{"formula": "Ti2Rh2Co2ZnAl", "sg": "P-4m2", "case": "P-4m2 order with 100% unlike pairs", "xc": "r²SCAN", "theoretical energy gap [eV]": 0.0}